r2SCAN+rVV10 run on amorphous Sb33Ge14Se53 (remark: a learned potential made the glass) finished: mean Born charge of Ge = 2.36 e, mean Born charge of Sb = 2.16 e, mean Born charge of Se = -1.98 e